{"formula": "NaScSnS4", "sg": "P4122, tetragonal", "xc": "r²SCAN", "unit cell volume (28 atoms) [Å³]": 655.8}
{"formula": "Ca2Ni7P4", "sg": "Pmn21, orthorhombic", "xc": "r²SCAN", "unit cell volume (Z = 2) [Å³]": 344.5, "volume per atom [Å³]": 13.25}